Calculated properties

According to r2SCAN, AcCl$_{3}$ in P6$_{3}$/m has a volume of the unit cell (8 atoms) of 235.1 Å³. At the PBE level, La$_{2}$Ni$_{2}$Ga$_{3}$Al in Amm2 shows a volume of the unit cell of 326.3 Å³, a number of formula units Z of 2 and a volume per atom of 20.40 Å³. According to r²SCAN+rVV10, NaCdIn$_{3}$(P$_{2}$S$_{6}$)$_{3}$ in R3 has a volume of the unit cell (hexagonal axes) of 1968 Å³, a number of atoms in the cell of 87 and a volume per atom of 22.62 Å³. According to r2SCAN, Hf$_{3}$Zr$_{3}$ZnBi$_{2}$ in P$\bar{6}$2m has a volume of the unit cell of 200.4 Å³ and a number of atoms in the cell of 9. According to r2SCAN, Ge6SiC in P3m1 has a volume of the unit cell of 158.1 Å³, a number of atoms in the cell of 8 and a volume per atom of 19.76 Å³. At the PBEsol level, CrNi5C2N2 in Cm shows a volume of the unit cell (20 atoms) of 170.5 Å³ and a volume per atom of 8.526 Å³. According to PBEsol, Hf$_{3}$ZrGe$_{4}$Sb$_{4}$ in I4mm has a volume of the unit cell of 486.9 Å³ and a number of formula units Z of 2. According to LDA, TiMnRh$_{2}$ in P4/mmm (remark: not the ground state; doubtful: it relaxed to a cell whose proportions differ from the given one's by over 8%) has a volume of the unit cell (4 atoms) of 52.71 Å³ and a volume per atom of 13.18 Å³.